strontium gallium bromide (SrGa2Br8) in C2/m by r2SCAN+rVV10 (remark: has imaginary modes) → most imaginary phonon frequency -37 cm-1, highest phonon frequency 311 cm-1, highest longitudinal phonon frequency at gamma 311 cm-1
monoclinic ZrO2, Ga_Zr–Ca_Zr by r²SCAN (remark: the host may rearrange around Ca_Zr–Ga_Zr(0); the host may rearrange around Ca_Zr–Ga_Zr(-1); a level of Ca_Zr–Ga_Zr may be missing) → transition level above valence band (0/-1) 0.13 eV
Gd2SiO5 in P21/c by r²SCAN → rms displacement along one axis at 298 K (Gd) 0.069 Å, rms displacement along one axis at 298 K (Si) 0.065 Å, rms displacement along one axis at 298 K (O) 0.089 Å
CeSF in P4/nmm, at T = 600 K by r²SCAN → cubic forces at classical thermal displacements percent of harmonic 21, four phonon percent of heat carrying phonons scattering 10, tunnelling percent of conductivity 10
sodium lithium rhodium chloride (NaLiRhCl6) in P-31c by r²SCAN → field gradient's asymmetry (Rh) 0.00, field gradient Vzz (Cl) 19.9 ×10²¹ V/m², field gradient's asymmetry (Cl) 0.15, quadrupole coupling size (Cl) 39.3 MHz, highest NQR line (Cl) 19.7 MHz
K4GeSe4 in P-43n, H_i center by r2SCAN+rVV10 with HSE06 band edges → transition level above valence band (+1/0) 2.06 eV, transition level below conduction band (+1/0) 1.17 eV, transition level above valence band (0/-1) 2.34 eV, transition level below conduction band (0/-1) 0.89 eV
ZrNiGa intermetallic in P-62m by r²SCAN (remark: has imaginary modes; without LO-TO splitting) → highest zone-center phonon 238 cm⁻¹
cubic V3Ge(110) deposited on cubic CoAl(110) by r2SCAN+rVV10 → work of separation 4.72 J/m², shortest distance across 2.26 Å, contact potential -1.22 eV
Zr substituting for Co at the sevenfold-coordinated CoSi2(001)/Si(001) interface, 1.69·10¹⁴ at./cm² by r²SCAN (remark: another sort of site lies lower; the contact is strongly strained; a lone dopant may differ; an idealized interface; this method failed its lab check) → segregation energy (from the interior of CoSi2) -3.19 eV
Rb3(O2)2F in Immm by r²SCAN → gap slope with pressure -32.8 meV/GPa, calculated gap slope with log volume 0.78 eV, calculated least direct gap slope with log volume 0.96 eV, log moment slope with log volume 0.05, hydrostatic bulk modulus 23.6 GPa
magnesium rhodium phosphide (MgRh2P) in Pnma by r²SCAN → states at the Fermi level 0.37 per eV per atom
Heusler Rh2MnGe in Fm-3m by r²SCAN → volume 13.8 Å³ per atom
CsTiO6I in P312 by DFT-LDA → mean electronic relative permittivity 3.577, long-wavelength refractive index (mean over directions) 1.891, birefringence (extraordinary less ordinary index) -0.381
Rb2Be2Br5Cl in Cm by r²SCAN → hole mass (harmonic mean over directions) 1.699 m_e, highest zone-centre vibration of the computed cell 540.6 cm⁻¹, energy of mixing from RbBeCl3 and RbBeBr3 in the Cmc21 structure -0.324 meV/atom
AgCu2PS4 in I-42m, Sr_Ag center by r2SCAN with HSE06 band edges → transition level above valence band (+1/-1) 1.92 eV, transition level below conduction band (+1/-1) 0.62 eV
KNH2SeO3 in P21/c by r2SCAN + spin-orbit coupling → valence spin splitting 0.00 meV, valence spin splitting coefficient α 0.00 eV Å, conduction spin splitting 0.00 meV, conduction spin splitting coefficient α 0.00 eV Å